Calculated properties

Ta<sub>2</sub>CrS<sub>5</sub>Se (space group No. 8) | rVV10 | DOS near E<sub>F</sub> (about ±0.4 eV) 0.409 states/eV per atom | spin polarisation near the Fermi level -62.94 % | largest atomic spin magnetic moment 1.754 Bohr magnetons
Ta<sub>3</sub>Fe (space group No. 223), W atom occupying a Ta lattice site, site fraction 1/24 | r2SCAN+SOC | DOS near E<sub>F</sub> (about ±0.4 eV) 0.676 states/eV per atom
Pd<sub>8</sub>Pb<sub>2</sub>Bi (space group No. 12) | optB88-vdW | DOS near E<sub>F</sub> (about ±0.4 eV) 0.517 states/eV per atom
V<sub>3</sub>Pd<sub>6</sub>Zn<sub>2</sub>Cd (space group No. 65) | r2SCAN+SOC | DOS near E<sub>F</sub> (about ±0.4 eV) 0.669 states/eV per atom
BaSr3Mg4 (space group Im-3m) | vdW-DF3-opt2 | DOS near E<sub>F</sub> (about ±0.4 eV) 0.899 states/eV per atom | ΔH<sub>mix</sub> relative to BaMg (Pmma) and SrMg (Pmma) 5.343 meV/atom
Hf<sub>6</sub>NO (space group No. 147), +2% biaxial strain in (0001), no Poisson relaxation | r2SCAN | DOS near E<sub>F</sub> (about ±0.4 eV) 0.504 states/eV per atom | average in-plane stress (σ<sub>xx</sub> + σ<sub>yy</sub>)/2 (tensile > 0) 6.871 GPa
keithconnite (Pd<sub>20</sub>Te<sub>7</sub>) | r2SCAN+rVV10 | DOS near E<sub>F</sub> (about ±0.4 eV) 0.433 states/eV per atom
VNbMo2O10 (space group P4mm), neutral Mo vacancy, 28-atom cell | LDA | DOS near E<sub>F</sub> (about ±0.4 eV) 0.361 states/eV per atom | M<sub>tot</sub> per cell 0.001 Bohr magnetons | largest atomic spin magnetic moment 0.000 Bohr magnetons
D03 Mg<sub>3</sub>Nd | PBEsol+SOC | DOS near E<sub>F</sub> (about ±0.4 eV) 1.892 states/eV per atom | largest atomic spin magnetic moment 3.141 Bohr magnetons | largest absolute orbital contribution to an atom's magnetic moment 2.695 Bohr magnetons [experiment: ordered moment 1.3 μB (DO3, for Nd, 2 K, neutron diffraction)]
Zr<sub>5</sub>S<sub>8</sub> (space group No. 166) | PBEsol | DOS near E<sub>F</sub> (about ±0.4 eV) 0.364 states/eV per atom
CaFeNiSi<sub>2</sub> (space group No. 5) | LDA | DOS near E<sub>F</sub> (about ±0.4 eV) 0.619 states/eV per atom
Fe<sub>2</sub>PtPdNi<sub>4</sub> (space group No. 123), neutral Pt vacancy defect, 32 atoms per supercell | PBEsol | DOS near E<sub>F</sub> (about ±0.4 eV) 0.897 states/eV per atom | spin polarisation near the Fermi level -56.53 % | M<sub>tot</sub> per cell 37.11 Bohr magnetons | largest atomic spin magnetic moment 3.064 Bohr magnetons
WPdNi2Ge2 (space group P4mm) | HSE06 | DOS near E<sub>F</sub> (about ±0.4 eV) 0.474 states/eV per atom
θ-Al<sub>2</sub>Cu | LDA | DOS near E<sub>F</sub> (about ±0.4 eV) 0.317 states/eV per atom
Ba<sub>2</sub>IrO<sub>4</sub> (space group No. 139), K atom occupying a Ba lattice site, site fraction 1/10 | r2SCAN | DOS near E<sub>F</sub> (about ±0.4 eV) 0.484 states/eV per atom
6R-tantalum diselenide | LDA+U | DOS near E<sub>F</sub> (about ±0.4 eV) 0.581 states/eV per atom
Zr<sub>2</sub>Ir<sub>3</sub>In<sub>2</sub> (space group No. 166) | PBEsol | DOS near E<sub>F</sub> (about ±0.4 eV) 0.345 states/eV per atom | G<sub>VRH</sub> 53.94 GPa | Young's modulus (Voigt–Reuss–Hill average) 145.9 GPa | C<sub>11</sub> 256.4 GPa | C<sub>12</sub> 130.7 GPa | C<sub>13</sub> 119.7 GPa
Zr3O (space group P-31c) | LDA | DOS near E<sub>F</sub> (about ±0.4 eV) 0.596 states/eV per atom
cubic perovskite strontium ferrate(IV) (space group No. 221), Sb atom occupying a Fe lattice site, site fraction 1/7 | PBEsol | DOS near E<sub>F</sub> (about ±0.4 eV) 0.256 states/eV per atom | spin polarisation near the Fermi level -34.73 % | M<sub>tot</sub> per cell 20.36 Bohr magnetons | largest atomic spin magnetic moment 2.687 Bohr magnetons
CoPtNi<sub>2</sub>Al<sub>4</sub> (space group No. 139), neutral Al vacancy defect, 32 atoms per supercell | LDA | DOS near E<sub>F</sub> (about ±0.4 eV) 0.537 states/eV per atom | spin polarisation near the Fermi level -4.10 % | M<sub>tot</sub> per cell 2.145 Bohr magnetons | largest atomic spin magnetic moment 0.475 Bohr magnetons
Nb<sub>3</sub>Si<sub>5</sub>C<sub>8</sub> (space group No. 156), at 6 GPa | HSE06 | DOS near E<sub>F</sub> (about ±0.4 eV) 0.246 states/eV per atom
Pt<sub>2</sub>B (space group No. 194) | HSEsol | DOS near E<sub>F</sub> (about ±0.4 eV) 0.388 states/eV per atom
HfSn<sub>2</sub>PtTe<sub>8</sub> (space group No. 10) | SCAN+rVV10 | DOS near E<sub>F</sub> (about ±0.4 eV) 0.378 states/eV per atom
TiMoSn (space group No. 139), neutral Mo on the Ti site, 30 atoms per supercell | r2SCAN | DOS near E<sub>F</sub> (about ±0.4 eV) 0.746 states/eV per atom
ZrNbCN (space group Pmm2) | vdW-DF-cx | DOS near E<sub>F</sub> (about ±0.4 eV) 0.336 states/eV per atom
HfZr<sub>2</sub>C<sub>2</sub>N (space group No. 156), neutral C vacancy defect (next to 3 Hf and 3 Zr), 24 atoms per supercell | r2SCAN | DOS near E<sub>F</sub> (about ±0.4 eV) 0.223 states/eV per atom
MoSn2 (space group I4/mcm), Cd substituting for Sn, 1 in 16 | r2SCAN-L | DOS near E<sub>F</sub> (about ±0.4 eV) 0.516 states/eV per atom
shandite-type Co<sub>3</sub>Sn<sub>2</sub>Se<sub>2</sub>, neutral Co on the Se site, 28 atoms per supercell | PBEsol | DOS near E<sub>F</sub> (about ±0.4 eV) 0.769 states/eV per atom | spin polarisation near the Fermi level -6.68 % | largest atomic spin magnetic moment 1.142 Bohr magnetons
BaNiS<sub>3</sub> (space group No. 194) | PBEsol | DOS near E<sub>F</sub> (about ±0.4 eV) 0.510 states/eV per atom
CrMoNi10 (space group I4/mmm) | r2SCAN+rVV10 (remark: doubtful) | DOS near E<sub>F</sub> (about ±0.4 eV) 1.101 states/eV per atom | spin polarisation near the Fermi level -50.27 % | largest atomic spin magnetic moment 1.852 Bohr magnetons
Ba<sub>2</sub>Al<sub>3</sub> (space group No. 2) | HISS | DOS near E<sub>F</sub> (about ±0.4 eV) 0.456 states/eV per atom
ZrCuGe (space group No. 129) | PBEsol | DOS near E<sub>F</sub> (about ±0.4 eV) 0.397 states/eV per atom